First-principles data

CoF6MgMn (space group P-31c, #163) / r²SCAN+U / saturation magnetization 0.22 T